* Ag4AlGa3Te12Zn4 (#1): PET-OMat-S (machine-learned potential) unit-cell volume 744.9 Å³, number of formula units Z 1
* Mg6MnO8 (Fm-3m): PET-OMat-S (machine-learned potential) cell volume (Z = 4) 609.4 Å³
* AsB (#194): PET-OMat-S (machine-learned potential) volume of the conventional unit cell (Z = 2) 50.68 Å³
* Ga3AlN3P (P3m1): r2SCAN+SOC unit cell volume 104.4 Å³, number of atoms in the cell 8
* α-O2Te (#92): r²SCAN volume of the unit cell (12 atoms) 179.3 Å³
* N7Sc5Y2 (#12): PBEsol volume of the conventional unit cell 338.7 Å³, number of atoms in the cell 28, volume per atom 12.10 Å³
* RuVO4 (Pc): r²SCAN unit cell volume (Z = 2) 120.5 Å³
* As2BaIrNi (#119): PBEsol volume of the conventional unit cell (10 atoms) 201.0 Å³
* CoPtNi2N (P4/mmm): r²SCAN (remark: not the ground state; doubtful: the cell isn't fully relaxed) unit-cell volume 54.28 Å³, number of atoms in the cell 5
* CsF6Nb (#148): r²SCAN unit cell volume (hexagonal axes) 434.9 Å³, number of atoms in the cell 24, volume per atom 18.12 Å³
* GeSeZn (#156): r2SCAN+rVV10 unit-cell volume (3 atoms) 57.97 Å³
* InGeBiS (P3m1): r2SCAN+D3(BJ) conventional cell volume (4 atoms) 115.6 Å³
* FeGa (#221): LDA volume of the conventional unit cell (Z = 1) 22.45 Å³
* Sc4AuC2Sb (P-6m2): r²SCAN conventional cell volume (8 atoms) 139.0 Å³
* Al4P3Sb (#160): r²SCAN unit cell volume (hexagonal axes) 540.6 Å³, number of formula units Z 3
* AlB4Cr4In (#12): PBEsol unit cell volume (20 atoms) 197.7 Å³